Simulation summary

crystal & symmetry & case & measured & functional & remark & result \\
\hline
SrZnSnSe4 & Fdd2, orthorhombic & - & SrZnSnSe4 (orthorhombic): density = 5.009 g/cm³ (X-ray density) & r2SCAN & - & D_calc 4.91 g/cm³; cohesive energy (E_coh) 3.49 eV atom⁻¹ \\
Rb2H7P3O9 & P-1 & holes & - & r²SCAN+SOC & The holes are so heavy that they may hop rather than move in bands, which the calculation assumes & maximum power factor divided by relaxation time at 300 K 2.9 ×10¹⁰ W/(m K² s); maximum power factor divided by relaxation time at 900 K 2.3 ×10¹⁰ W/(m K² s) \\
SbTeI & C2/m, monoclinic & on the r2SCAN+rVV10 structure & - & HSE06 & - & calculated E_g (direct) 1.62 eV \\
C8H6ClNO4 & P-1, triclinic & - & - & r²SCAN+rVV10 & - & electron m* at 17° relative to [111] 3.0 m_e; m_e* at 23° from a 5.5 m_e; m_e* at 19° from the (010) plane normal 28 m_e \\
ordered Sn0.75Ge0.25S & Pm, monoclinic & - & - & r²SCAN+rVV10 & - & average Sn Bader charge 1.02 e; average Ge Bader charge 0.83 e; average S Bader charge -0.98 e \\
CuBeCr4S8 & F-43m, cubic & - & - & r2SCAN & - & site-resolved magnetic moment (Cu) -0.18 μ_B; site-resolved magnetic moment (Be) 0.03 μ_B; site-resolved magnetic moment (Cr) 2.69 μ_B \\
Li7PaO6 & P1, triclinic & - & - & r2SCAN & - & density-of-states mass of conduction electrons 30 m_e; effective density of states in the conduction band at 300 K 4e+21 cm^-3; energy separation to the next conduction band 0.45 eV; effective hole mass 2.5 m_e; valence-band density-of-states effective mass 3.6 m_e; N_v at 300 K 1.7e+20 cm^-3 \\
SbSe2 & C2/m, monoclinic & two-dimensional crystal, 2 layers & - & LDA & - & directional harmonic mean hole mass ⟨1/m_h*⟩⁻¹ 0.313 m_e \\
Ba3PdAl10O20 & C2/m, monoclinic & conduction electrons & - & HSE06+SOC & The electrons are so heavy that they may hop rather than move in bands, which the calculation assumes & maximum power factor divided by relaxation time at 300 K 0.63 ×10¹⁰ W/(m K² s); maximum power factor divided by relaxation time at 600 K 0.44 ×10¹⁰ W/(m K² s); maximum power factor divided by relaxation time at 900 K 0.61 ×10¹⁰ W/(m K² s) \\
Ta2Ni3Zn & P63/mmc, hexagonal & - & - & r2SCAN & - & net spin moment 0.29 μ_B/atom \\
Cu2CdSiSe4 & I-42m, tetragonal & hole-type charge carriers & - & r²SCAN+SOC & The undoped crystal's own electrons and holes change the coefficient by 10 μV/K or more up to 10¹⁹ per cm³ at 900 K, and the second set's often at heavier doping and lower temperature too. Those values hang on the gap, and on giving electrons and holes the same relaxation time. r2SCAN usually makes a gap too narrow. HSE06 gives these bands a gap of 1.45 eV & highest power factor normalised by the relaxation time at 300 K with a Seebeck coefficient of magnitude no less than 100 microvolts per K 17 ×10¹⁰ W/(m K² s) \\
LaScTa2O8 & C2, monoclinic & - & - & PBEsol & - & cell volume per atom 12.2 Å^3/atom \\
Fr2IF & P4/nmm, tetragonal & - & - & r²SCAN+rVV10 & - & calculated E_g (direct) 4.11 eV; bandgap calculated with spin–orbit coupling (SOC) 3.76 eV; calculated smallest direct gap including spin–orbit coupling (SOC) 3.76 eV \\
PbCuP2O7 & P21/c, monoclinic & at 600 K & - & r2SCAN & - & median phonon MFP for thermal transport 5.4 nm; median v_g of heat-carrying phonons 1.8 km s⁻¹; median lifetime of heat-carrying phonons 3.1 ps \\
Ta3Nb4Mo & P4/mmm, tetragonal & - & - & r2SCAN & - & DOS(E_F) (with SOC) 1.21 per eV per atom \\
Mg2CdZnO4 & I-42m & holes & - & r²SCAN+SOC & - & S (900 K, doping 1e+18 cm⁻³) 845 μV K⁻¹; S (900 K, doping 1e+19 cm⁻³) 647 μV K⁻¹; S (900 K, doping 1e+20 cm⁻³) 449 μV K⁻¹; S (900 K, doping 1e+21 cm⁻³) 256 μV K⁻¹ \\
CdIn4As4Se & R3m, rhombohedral & Cr_{In} defect, site 3a at 0 0 0.4 & - & r²SCAN+rVV10 with HSE06 band edges & - & (0/1+) charge transition level above the VBM 0.23 eV; (0/1+) charge transition level below the CBM 0.21 eV \\
Nb36GaSi23 & Pmm2, orthorhombic & - & - & r2SCAN & - & net spin moment 0.00 μ_B/atom \\
ZrSn2S6 & R-3, rhombohedral & - & - & vdW-DF & - & formation energy per atom -0.85 eV atom⁻¹ \\
Na3BS3 & C2/c, monoclinic & - & - & r2SCAN & - & D_calc 2.04 g/cm³; energy relative to competing phases -64 meV per atom; cohesive energy (E_coh) 3.74 eV atom⁻¹ \\
BaLaAuTeSe2 & Cmcm, orthorhombic & Va_{La} defect, in the growth that favours it most & - & r²SCAN+rVV10 with HSE06 band edges & further charges may be stable & E_form (E_F at midgap) 1.17 eV \\
Ag3HgVO4 & R3m, rhombohedral & - & - & HSE06 with spin-orbit coupling where it matters, at 300 K & - & density of states effective mass of holes calculated with the HSE06 hybrid functional 6.20 m_e \\
rhombohedral RbLaO2(0001) covered by tetragonal MgF2(110) & - & - & - & r²SCAN+rVV10 with HSE06 band edges & - & valence band offset E_v(MgF2) − E_v(RbLaO2) -8.40 eV; conduction band offset E_c(MgF2) − E_c(RbLaO2) -3.51 eV \\
Ba2NiNbO6 & Fm-3m, cubic & - & - & r²SCAN+U & the magnetic order is undecided & largest atomic magnetic moment 1.38 μ_B; magnetization 0.09 T; absolute spin polarisation at the Fermi level 100 %; energy change from FM to the most stable non-FM ordering 0.0 meV per magnetic atom \\
fergusonite GdTaO4 & C2/c, monoclinic & - & - & r²SCAN shifted to the HSE06 gap & - & zero-frequency electronic refractive index 2.06; ε_∞ 4.25; index of refraction at 589 nm 2.10; Δn (long-wavelength limit) 0.084; 589 nm birefringence 0.091; Abbe number V_d 42 \\
La4SiTe3 & I4/mmm, tetragonal & - & - & r²SCAN+rVV10 & - & centroid of the occupied Te 5s PDOS (E_F = 0) -12.08 eV; per-atom electron population of the occupied Te(5p) states 4.4; centroid of the occupied Te 5p PDOS (E_F = 0) -3.83 eV \\
NiAu5Zn6 & Immm, orthorhombic & - & - & r2SCAN & - & real dielectric function ε_1(633 nm) -11; imaginary part of the dielectric constant at a wavelength of 633 nm 11 \\
rock salt CaSe & - & Li_{Ca} defect & - & DD-RSH-CAM & further charges may be stable & (1-/1+) charge transition level above the VBM 0.36 eV; (1-/1+) charge transition level below the CBM 3.24 eV \\
C12H9BrN2 & P-1, triclinic & - & - & r²SCAN+rVV10 shifted to the HSE06 gap & - & real part of the refractive index at 589 nm with the electric field 49° off the a axis 1.61; n (λ = 589 nm, E at 49° to b) 2.12; refractive index at 589 nm at 19° to the c axis 2.39 \\
MgFe2O4 & Cmcm, orthorhombic & - & MgFe2O4 (spinel, Fd-3m): ordered moment = 2.48 μB (for Fe, Fe3+ on octahedral B site, 14 mol% Mg on A sites, neutron diffraction) & HSE06 & - & maximum absolute local magnetic moment on Fe (atomic-sphere integration) 3.96 μ_B; maximum absolute local magnetic moment on O (atomic-sphere integration) 0.30 μ_B \\
BaV2SiO8 & C2/m, monoclinic & - & - & r2SCAN & - & average Bader volume of Ba 25.0 Å³; average Bader volume of V 7.6 Å³; average Bader volume of Si 2.5 Å³; average Bader volume of O 15.5 Å³ \\
Sr3CrN4 & Pmn21 & - & - & HSE06 & - & calculated E_g (direct) 2.54 eV; bandgap calculated with spin–orbit coupling (SOC) 2.46 eV \\